trigonal Sc$_3$NS$_2$ (P$\bar{3}$m1) was studied in r2SCAN, where its distance between the nearest scandium and nitrogen atoms equals 2.31 Å and its distance between the nearest scandium and sulfur atoms equals 2.56 Å. BiCoO3 (Pnma) was studied in r²SCAN+U, where its distance between the nearest cobalt and oxygen atoms equals 1.91 Å and its distance between the nearest bismuth and oxygen atoms equals 2.23 Å. orthorhombic Sc$_2$ZrFe$_4$Ge$_4$ (Immm) was studied in r2SCAN, where its Fe–Fe nearest-neighbor distance equals 2.41 Å, its distance between the nearest iron and germanium atoms equals 2.42 Å, its distance between the nearest scandium and germanium atoms equals 2.78 Å and its distance between the nearest zirconium and germanium atoms equals 2.84 Å. Within r2SCAN, Sr2Pd5As2 (P4/mmm) is found to have a distance between the nearest palladium and arsenic atoms of 2.44 Å and a distance between the nearest strontium and palladium atoms of 3.00 Å. Within r2SCAN, tetragonal Co$_2$MnGa (P4/mmm) is found to have a distance between the nearest cobalt and gallium atoms of 2.46 Å and a distance between the nearest cobalt and manganese atoms of 2.46 Å. rhombohedral Pb$_2$SeI$_2$ (R$\bar{3}$m) was studied in r²SCAN+rVV10, where its distance between the nearest lead and selenium atoms equals 3.09 Å and its distance between the nearest lead and iodine atoms equals 3.22 Å. Within r2SCAN, tetragonal La$_2$Ag$_3$AuZn$_4$ (P$\bar{4}$m2) is found to have a distance between the nearest silver and zinc atoms of 2.53 Å, a distance between the nearest gold and zinc atoms of 2.60 Å and a distance between the nearest lanthanum and silver atoms of 3.38 Å. MnTi3V2(PO4)6 (R3) was studied in r²SCAN+U, where its distance between the nearest phosphorus and oxygen atoms equals 1.48 Å, its distance between the nearest titanium and oxygen atoms equals 1.86 Å, its distance between the nearest manganese and oxygen atoms equals 2.04 Å and its distance between the nearest vanadium and oxygen atoms equals 2.15 Å. hexagonal PdPtGe (P$\bar{6}$2m) was studied in r2SCAN, where its distance between the nearest platinum and germanium atoms equals 2.44 Å and its distance between the nearest palladium and germanium atoms equals 2.61 Å. Ca2Ce3PuN6 (C2/m) was studied in r2SCAN, where its distance between the nearest cerium and nitrogen atoms equals 2.43 Å, its distance between the nearest plutonium and nitrogen atoms equals 2.46 Å and its distance between the nearest calcium and nitrogen atoms equals 2.60 Å. Within r2SCAN, rhombohedral Li$_2$TaNbO$_6$ (R3) is found to have a distance between the nearest niobium and oxygen atoms of 1.89 Å, a distance between the nearest tantalum and oxygen atoms of 1.90 Å and a distance between the nearest lithium and oxygen atoms of 2.03 Å. Within r2SCAN, monoclinic Al(SeO$_4$)F (C2/c) is found to have a distance between the nearest selenium and oxygen atoms of 1.63 Å and a distance between the nearest aluminum and fluorine atoms of 1.81 Å.